| Compound | Space group | Functional | Result |
|---|---|---|---|
| TiPd2Au | Pmmn, #59 | r2SCAN | Pd quadrupolar coupling constant C_Q (absolute value) 17.1 MHz; highest-frequency Pd NQR line 5.14 MHz |
| KAuS | Cmcm | r²SCAN+rVV10 | S quadrupolar coupling constant C_Q (absolute value) 20.3 MHz; highest-frequency S NQR line 10.2 MHz |
| LaNiZnSn2 | P4/nmm, #129 | r2SCAN | Ni quadrupolar coupling constant C_Q (absolute value) 5.19 MHz; highest-frequency Ni NQR line 2.59 MHz; main component V_zz of the EFG tensor at Zn -3.43 ×10²¹ V/m²; quadrupole asymmetry parameter for zinc 0.00; Zn quadrupolar coupling constant C_Q (absolute value) 10.1 MHz; highest-frequency Zn NQR line 3.04 MHz |
| Ir2TaAl | P4/mmm, #123 | r2SCAN | Al quadrupolar coupling constant C_Q (absolute value) 0.704 MHz; highest-frequency Al NQR line 0.211 MHz |
| TlSn(SO4)2 | R-3, #148 | r2SCAN | S quadrupolar coupling constant C_Q (absolute value) 4.47 MHz; highest-frequency S NQR line 2.23 MHz |
| MgPt2Cu | I4/mmm, #139 | r2SCAN | Cu quadrupolar coupling constant C_Q (absolute value) 10.3 MHz; highest-frequency Cu NQR line 5.13 MHz |
| Sr2Ni(BO3)2 | C2/m, #12 | r²SCAN+U | Ni quadrupolar coupling constant C_Q (absolute value) 20.5 MHz; highest-frequency Ni NQR line 10.2 MHz; main component V_zz of the EFG tensor at B 2.66 ×10²¹ V/m²; quadrupole asymmetry parameter for boron 0.04; B quadrupolar coupling constant C_Q (absolute value) 2.61 MHz; highest-frequency B NQR line 1.31 MHz |
| Ni3InSnS2 | R-3m, #166 | r2SCAN | S quadrupolar coupling constant C_Q (absolute value) 4.25 MHz; highest-frequency S NQR line 2.13 MHz |
| Na2Mn2TaSe6 | C2/m, #12 | r2SCAN | Mn quadrupolar coupling constant C_Q (absolute value) 10.5 MHz; highest-frequency Mn NQR line 3.04 MHz; main component V_zz of the EFG tensor at Ta 7.26 ×10²¹ V/m²; quadrupole asymmetry parameter for tantalum 0.78; Ta quadrupolar coupling constant C_Q (absolute value) 557 MHz; highest-frequency Ta NQR line 112 MHz |
| V2PtGe | P4/mmm, #123 | r2SCAN | Ge quadrupolar coupling constant C_Q (absolute value) 27.3 MHz; highest-frequency Ge NQR line 4.55 MHz |
| BaCaCrF7 | P2/c | r²SCAN+U | Cr quadrupolar coupling constant C_Q (absolute value) 2.60 MHz; highest-frequency Cr NQR line 1.44 MHz |
| LiScGeS3 | P2_1/m, #11 | r²SCAN+rVV10 | Sc quadrupolar coupling constant C_Q (absolute value) 2.02 MHz; highest-frequency Sc NQR line 0.432 MHz; main component V_zz of the EFG tensor at Ge -7.13 ×10²¹ V/m²; quadrupole asymmetry parameter for germanium 0.18; Ge quadrupolar coupling constant C_Q (absolute value) 33.8 MHz; highest-frequency Ge NQR line 5.62 MHz |
| MnTiO3 | C2/m, #12 | r²SCAN+U | Ti quadrupolar coupling constant C_Q (absolute value) 19.8 MHz; highest-frequency Ti NQR line 4.10 MHz |
| Ba3CeVS6 | R-3c, #167 | r²SCAN+rVV10 | V quadrupolar coupling constant C_Q (absolute value) 3.15 MHz; highest-frequency V NQR line 0.676 MHz; main component V_zz of the EFG tensor at S 2.16 ×10²¹ V/m²; quadrupole asymmetry parameter for sulfur 0.18; S quadrupolar coupling constant C_Q (absolute value) 3.62 MHz; highest-frequency S NQR line 1.82 MHz |
| Mg3NiRh2Sn3 | P-62m, #189 | r2SCAN | Ni quadrupolar coupling constant C_Q (absolute value) 18.6 MHz; highest-frequency Ni NQR line 9.28 MHz; main component V_zz of the EFG tensor at Rh 1.40 ×10²¹ V/m²; quadrupole asymmetry parameter for rhodium 0.00; main component V_zz of the EFG tensor at Sn 12.9 ×10²¹ V/m²; quadrupole asymmetry parameter for tin 0.23 |
| VNiAs | P-62m, #189 | r2SCAN | Ni quadrupolar coupling constant C_Q (absolute value) 4.68 MHz; highest-frequency Ni NQR line 2.36 MHz |